Computed values

Calculations on SiGe7 [Amm2, #38] with DFT-PBE yield a volume of the conventional unit cell of 373.5 Å³ and a number of atoms in the cell of 16.

With DFT-r2SCAN, we obtain for GaTaO4 [Pnc2, #30] a unit-cell volume (12 atoms) of 127.6 Å³ and a volume per atom of 10.63 Å³.

Calculations on Na2FeBr4 [Cmmm, #65] with r²SCAN+rVV10 yield a cell volume (Z = 2) of 379.1 Å³.

With DFT-r2SCAN, we obtain for LaLu3O6 [Pmn21, #31] a unit cell volume (20 atoms) of 259.0 Å³.

With PET-OMat-S (machine-learned potential), we obtain for CdHg4S2Se3 [I-4m2] a cell volume of 581.3 Å³, a number of atoms in the cell of 20 and a volume per atom of 29.06 Å³.

Calculations on CsPbInCl6 [P312, #149] with DFT-PBEsol yield a cell volume of 323.7 Å³ and a number of formula units Z of 1.

With DFT-r2SCAN, we obtain for BaSrAg2Se2F2 [P4mm, #99] a conventional cell volume of 170.6 Å³ and a number of atoms in the cell of 8.

With DFT-r2SCAN, we obtain for cubic ZnIn2S4 [Fd-3m] a cell volume V (56 atoms) of 1205 Å³.

Calculations on CsNaTiO3 [Cmcm, #63] with r²SCAN+rVV10 yield a unit-cell volume (Z = 4) of 371.5 Å³ and a volume per atom of 15.48 Å³.

With DFT-PBE, we obtain for HfSiO4 [Pmc21, #26] a volume of the unit cell of 244.1 Å³ and a number of atoms in the cell of 12.

With DFT-PBE, we obtain for MoReS2Te2 [Imm2, #44] a conventional cell volume (24 atoms) of 537.5 Å³.

With LAK, we obtain for In2AlSb3 [P3m1, #156] a unit cell volume of 210.9 Å³ and a number of atoms in the cell of 6.

Calculations on Cu2ZnTiSe4 [I-42m, #121] with DFT-r2SCAN yield a cell volume V of 351.8 Å³ and a number of formula units Z of 2.

With DFT-r2SCAN, we obtain for PbGeS3 [P21/c] a unit cell volume of 543.6 Å³, a number of formula units Z of 4 and a volume per atom of 27.18 Å³.